{"compound": "Co3Cu", "system": "(11-20) surface slab, film thickness ~7 Å, {110}-oriented with respect to the parent cubic axes, Pt in place of the outermost Cu", "method": "DFT-PBEsol", "nearest-neighbor distance averaged over all atoms [Å]": 2.381, "geometric thickness (center to center of the outermost atoms) [Å]": 6.364, "nearest-neighbor distance between a substituted site and the rest of the film [Å]": 2.501}
{"compound": "MnFe2Co", "system": "(11-20) film, about 7 Å thick, with Re for the outermost Mn", "method": "DFT-PBEsol", "remark": "doubtful", "nearest-neighbor distance averaged over all atoms [Å]": 2.365, "geometric thickness (center to center of the outermost atoms) [Å]": 6.163, "nearest-neighbor distance between a substituted site and the rest of the film [Å]": 2.366}